Computed values

1T-niobium diselenide by r2SCAN+rVV10 -> current spin polarisation (positive for majority spin) 0.00 %, root mean square Fermi velocity 4.94 10⁵ m/s, ħω_p (minimum over directions) 2.41 eV, ρλ 14.9 10⁻¹⁶ Ω m², ρλ along the best axis 11.6 10⁻¹⁶ Ω m², ρ × λ (worst-case axis) 33.9 10⁻¹⁶ Ω m²
cubic Laves phase ThOs2 by r²SCAN -> current spin polarisation (positive for majority spin) 0.00 %, ħω_p (minimum over directions) 2.69 eV, largest principal value of the plasma frequency tensor 2.69 eV, ρλ 19.1 10⁻¹⁶ Ω m², ρλ along the best axis 19.1 10⁻¹⁶ Ω m², ρ × λ (worst-case axis) 19.1 10⁻¹⁶ Ω m²
Br1 Cl3 In3 (space group No. 161) by r2SCAN+rVV10 -> current spin polarisation (positive for majority spin) 0.00 %, root mean square Fermi velocity 2.05 10⁵ m/s, ħω_p (minimum over directions) 1.20 eV, ρλ 53.9 10⁻¹⁶ Ω m², ρλ along the best axis 36.9 10⁻¹⁶ Ω m², ρ × λ (worst-case axis) 70.2 10⁻¹⁶ Ω m²
La5Rh3 intermetallic (space group No. 130) by r²SCAN -> current spin polarisation (positive for majority spin) 0.00 %, ħω_p (minimum over directions) 1.50 eV, largest principal value of the plasma frequency tensor 2.11 eV, ρλ 38.1 10⁻¹⁶ Ω m², ρλ along the best axis 28.5 10⁻¹⁶ Ω m², ρ × λ (worst-case axis) 45.8 10⁻¹⁶ Ω m²
As1 S1 Sc2 (space group No. 123) by r²SCAN -> current spin polarisation (positive for majority spin) 0.00 %, ħω_p (minimum over directions) 4.64 eV, largest principal value of the plasma frequency tensor 4.90 eV, ρλ 15.2 10⁻¹⁶ Ω m², ρλ along the best axis 14.8 10⁻¹⁶ Ω m², ρ × λ (worst-case axis) 15.4 10⁻¹⁶ Ω m²
Li1 O6 Ti1 W1 Zn1 (space group No. 146) by r2SCAN+rVV10 -> current spin polarisation (positive for majority spin) 0.00 %, root mean square Fermi velocity 3.62 10⁵ m/s, ħω_p (minimum over directions) 2.95 eV, ρλ 18.2 10⁻¹⁶ Ω m², ρλ along the best axis 15.2 10⁻¹⁶ Ω m², ρ × λ (worst-case axis) 20.1 10⁻¹⁶ Ω m²
TiMo3 (space group Immm) by r²SCAN -> current spin polarisation (positive for majority spin) 0.00 %, ħω_p (minimum over directions) 5.15 eV, largest principal value of the plasma frequency tensor 6.66 eV, ρλ 8.9 10⁻¹⁶ Ω m², ρλ along the best axis 7.4 10⁻¹⁶ Ω m², ρ × λ (worst-case axis) 11.5 10⁻¹⁶ Ω m²
F3 Nb2 O3 (space group No. 199) by r2SCAN+rVV10 -> current spin polarisation (positive for majority spin) 100 %, root mean square Fermi velocity 3.96 10⁵ m/s, ħω_p (minimum over directions) 2.25 eV, ρλ 39.8 10⁻¹⁶ Ω m², ρλ along the best axis 39.8 10⁻¹⁶ Ω m², ρ × λ (worst-case axis) 39.8 10⁻¹⁶ Ω m²